Computed values

Ba3CaIrO6 (barium calcium iridium oxide) in R-3c, rhombohedral | DFT (r2SCAN) | modulus of elasticity in shear: 48.7 GPa | tensile modulus: 126 GPa | Poisson ratio (ν): 0.30 | density ρ: 6.90 g cm⁻³ | bulk modulus −V(∂P/∂V): 104 GPa | Ranganathan–Ostoja-Starzewski anisotropy index: 0.17
CoSc3O6 (cobalt scandium oxide) in R-3, rhombohedral | DFT (r2SCAN) | modulus of elasticity in shear: 87 GPa | tensile modulus: 226 GPa